| Compound | Space group | System | Method | Remark | Result |
|---|---|---|---|---|---|
| tetragonal intermetallic LaMg8Ag4 | I4/mmm, No. 139 | - | r2SCAN | - | unscreened intraband plasma energy 4.16 eV; smallest eigenvalue of the unscreened plasma frequency tensor 3.94 eV; lowest plasmon energy ħω_pl 9.48 eV; Q_LSP (−ε′/ε″) at 633 nm 0.87; solar-weighted absorptance of an optically thick sample 26 %; T_lum (film thickness 10 nm) 30 % |
| hexagonal intermetallic BaPd5 | P6/mmm, No. 191 | - | r2SCAN | - | partial DOS of Ba 5d states at EF per eV and Ba atom 0.21; partial DOS of Pd 4d states at EF per eV and Pd atom 0.93 |
| MgGeWO6 | P-31c | - | r2SCAN | - | bulk modulus B 140 GPa |
| monoclinic lithium chromium iron oxide Li4CrFe3O8 | P2/m, No. 10 | -2.4% equibiaxial strain in (001) | rigid-ion Morse (force field) | - | volume per atom 8.4 Å³ per atom |
| monoclinic C3H5N5 | P21/c, No. 14 | - | HSE06+D3(BJ) | - | calculated minimum direct band gap 5.098 eV |
| monoclinic indium hafnium fluoride In3HfF7 | Cm, No. 8 | - | HSE06 | - | high-frequency dielectric constant 3.27; index of refraction (n) 1.81; linear birefringence 0.170; sub-gap reflectivity R 0.083; electronic part of the polarisability (αel) 22.5 Å³ per formula unit |
| tetragonal yttrium nickel ruthenium boride YNi2RuB | P4/mmm, No. 123 | - | r2SCAN | - | absolute value of the nuclear quadrupole coupling constant of boron 0.252 MHz; maximum boron nuclear quadrupole resonance (NQR) frequency 0.126 MHz |
| orthorhombic intermetallic BaCu2Ga5 | Immm, No. 71 | - | r2SCAN | - | reflectivity (450 nm) 67 %; reflectivity (550 nm) 66 %; reflectivity (633 nm) 66 %; reflectivity (650 nm) 66 % |
| monoclinic manganese zirconium selenide MnZrSe4 | C2/m, No. 12 | - | r2SCAN+rVV10 | - | upper limit of the phonon spectrum 267 1/cm; mean vibrational frequency 148 1/cm; equivalent Debye temperature for the first phonon frequency moment 284 K; widest phononic band gap 0 1/cm; zero-point energy (ZPE) 27.5 meV per atom; cv at 298 K 0.308 J/(g K) |
| amorphous indium tin gallium oxide (Sn/(In+Sn+Ga) = 0.28, Ga/(In+Sn+Ga) = 0.17) | - | - | r2SCAN with HSE06's shift | a learned potential made the glass | index of refraction (n) for 633 nm light 2.103 |
| hexagonal intermetallic ScTiNi | P-62m, No. 189 | - | optB86b-vdW | - | average DOS within approximately ±0.2 eV of the Fermi level 0.778 states/eV per atom |
| CaMg2F6 | C2/m | - | r2SCAN | - | 11 component of the elastic stiffness tensor in Voigt notation 105 GPa; 12 component of the elastic stiffness tensor in Voigt notation 43.2 GPa; 13 component of the elastic stiffness tensor in Voigt notation 54.5 GPa; 22 component of the elastic stiffness tensor in Voigt notation 172 GPa; 23 component of the elastic stiffness tensor in Voigt notation 32.5 GPa; 33 component of the elastic stiffness tensor in Voigt notation 117 GPa |
| cubic lithium gold telluride LiAuTe | F-43m, No. 216 | - | r2SCAN | - | volume per atom 22.3 Å³ per atom |
| orthorhombic ScGe (scandium monogermanide) | Immm, No. 71 | - | r2SCAN | - | real part of the dielectric constant at a wavelength of 633 nm 3.4; ε″(633 nm) 21 |
| triclinic sodium thallium titanium chloride Na2TlTiCl6 | P1, No. 1 | - | r2SCAN+U+rVV10 | - | me* 14.00 m_0 |
| Y2OCl3 | C2/m | - | r2SCAN+rVV10 shifted to the HSE06 gap | - | refractive index extrapolated to infinite wavelength 2.28; high-frequency dielectric constant 5.20; zero-frequency electronic birefringence Δn(0) 0.162; birefringence (λ = 589 nm) 1.040; direct absorption onset at α = 1 μm⁻¹ 1.72 eV |
| rhombohedral yttrium tungsten oxide Y6WO12 | R-3, No. 148 | under 4 GPa | r2SCAN | - | onset energy of strong light absorption (abs. coeff. 10/μm) 4.047 eV; R(589 nm) 13.57 %; optical constant n at 589 nm 2.167; extinction coefficient at 589 nm 0.000; optical constant n at 193 nm 2.432; extinction coefficient at 193 nm 0.376 |
| orthorhombic intermetallic NbMo2 | Cmcm, No. 63 | - | r2SCAN | - | length of lattice vector a 3.195 Å; unit cell dimension b 13.62 Å; cell parameter along the c axis 4.511 Å; density 9.641 g/cm3; mean nearest-neighbor separation 2.724 Å; shortest Nb–neighbor distance in the first coordination shell 2.764 Å |
| orthorhombic Cu3GeTa2NbO11 | C2221, No. 20 | - | r2SCAN+U | - | rigidity modulus 46 GPa; Young's modulus E 129 GPa |
| trigonal LaCuS2O8 | P-3m1, No. 164 | - | r2SCAN | - | r2SCAN band gap without spin-orbit coupling 1.37 eV |
| B2 AuY | - | (111) facet, outermost layer Y, subsurface Au | r2SCAN | - | E_vac − EF 2.55 eV |
| monoclinic intermetallic Au3Pd7 | C2/m, No. 12 | - | r2SCAN+D3(BJ)-ATM | - | average DOS within approximately ±0.2 eV of the Fermi level 1.156 states/eV per atom |
| monoclinic CsH2SI | P21/m, No. 11 | Se-for-I substitution, substituted fraction x = 1/6 | HSE06 | - | calculated largest energy gap near the Fermi level 2.404 eV; calculated HOMO-LUMO energy gap ΔEHL 1.592 eV; total magnetization of the cell 1 Bohr magnetons; largest local magnetic moment (spin contribution) 0.518 Bohr magnetons |
| orthorhombic Al2S2Se | Imm2, No. 44 | - | r2SCAN | - | lowest q = 0 optical phonon frequency ν_opt (minus sign if imaginary) 63.96 1/cm; mean κ_lat (T = 300 K) 15.75 W m-1 K-1; average lattice thermal conductivity of the isotopically pure crystal at 300 K 16.48 W m-1 K-1 |